crystal & space group & method & result \\
\hline
U4Al7Si5 & I4/mmm & r2SCAN & Bader partial charge averaged over U sites 0.88 e; Bader partial charge averaged over Al sites 0.15 e; Bader partial charge averaged over Si sites -0.91 e \\
Y3Ni7Zn2 & R-3m & r2SCAN & Bader partial charge averaged over Y sites 1.58 e; Bader partial charge averaged over Ni sites -0.64 e; Bader partial charge averaged over Zn sites -0.12 e \\
TlLaCr2O8 & P4/nnc & r2SCAN & Bader partial charge averaged over Tl sites 0.86 e; Bader partial charge averaged over La sites 2.31 e; Bader partial charge averaged over Cr sites 2.21 e; Bader partial charge averaged over O sites -0.95 e \\
La2Ni9Ge & Cmmm & r2SCAN & Bader partial charge averaged over La sites 1.43 e; Bader partial charge averaged over Ni sites -0.29 e; Bader partial charge averaged over Ge sites -0.26 e \\
K2RhF6 & P-3m1 & r2SCAN & Bader partial charge averaged over K sites 0.92 e; Bader partial charge averaged over Rh sites 2.00 e; Bader partial charge averaged over F sites -0.64 e \\
Sr5Sn3F & I4/mcm & r2SCAN & Bader partial charge averaged over Sr sites 1.36 e; Bader partial charge averaged over Sn sites -1.96 e; Bader partial charge averaged over F sites -0.92 e \\
CsAcF4 & P4/mmm & r2SCAN & Bader partial charge averaged over Cs sites 0.92 e; Bader partial charge averaged over Ac sites 2.48 e; Bader partial charge averaged over F sites -0.85 e \\
NaC2O3N2H3 & P21/m & r2SCAN & Bader partial charge averaged over Na sites 0.89 e; Bader partial charge averaged over C sites 0.56 e; Bader partial charge averaged over O sites -0.74 e; Bader partial charge averaged over N sites -0.35 e; Bader partial charge averaged over H sites 0.30 e \\
BaAsSe2F & P-1 & r²SCAN+rVV10 & Bader partial charge averaged over Ba sites 1.59 e; Bader partial charge averaged over As sites 0.57 e; Bader partial charge averaged over Se sites -0.65 e; Bader partial charge averaged over F sites -0.85 e \\
CsCuThSe3 & Cmcm & r²SCAN+rVV10 & Bader partial charge averaged over Cs sites 0.80 e; Bader partial charge averaged over Cu sites 0.32 e; Bader partial charge averaged over Th sites 2.21 e; Bader partial charge averaged over Se sites -1.11 e \\
ScMg2Rh & P4mm & r2SCAN & Bader partial charge averaged over Sc sites 1.39 e; Bader partial charge averaged over Mg sites 0.59 e; Bader partial charge averaged over Rh sites -2.56 e \\
ZnAl2Cl8 & C2/m & r²SCAN+rVV10 & Bader partial charge averaged over Zn sites 1.24 e; Bader partial charge averaged over Al sites 2.46 e; Bader partial charge averaged over Cl sites -0.77 e \\